DFT (r2SCAN) run on PtHg (P4/mmm) finished: DOS at EF with SOC = 0.25 per eV per atom
hybrid DFT (HSE06) run on Mg3RhAl3Si2 (P-62m) (remark: doubtful: it includes the strain energy of another functional's geometry) finished: formation enthalpy = -0.4 eV atom⁻¹
r2SCAN with HSE06 band edges run on Ca2Bi2O5 (P21/c), oxygen vacancy defect, Wyckoff position 4e at (0.31, 0.68, 0.94) (remark: further charges may be stable; By its imaginary polar vibration the perfect crystal would distort at 0 K, and these numbers are for the undistorted form) finished: charge-state transition level (2+/0) referenced to the VBM = 1.89 eV, charge-state transition level (2+/0) under the CBM = 1.00 eV
r2SCAN+rVV10 run on Ba2NiPdSb2 (P-6m2) finished: absolute local spin moment on Ni including SOC = 0.47 μ_B, total spin moment M_spin with spin–orbit coupling (SOC) = 0.59 μB per formula unit
DFT (r2SCAN) run on copper(II) tungstate (001) (P-1), terminated by half a layer of O, with WO2 beneath, from the bulk band edges finished: surface ionization energy = 7.9 eV
HSE06+BSE run on COTe (R3m), +2% axial strain along [11-20] at fixed cross-section finished: lowest direct exciton binding energy = 2.872 eV, photon energy of the first optically allowed exciton resonance = 3.321 eV
r2SCAN+rVV10 run on In7AlP8 (F-43m) finished: specific heat capacity at 300 K = 0.332 J/(g K)
hybrid DFT (HSE06) run on Ba6Ru2N6O (R-3) (remark: doubtful) finished: theoretical bandgap energy = 0.8 eV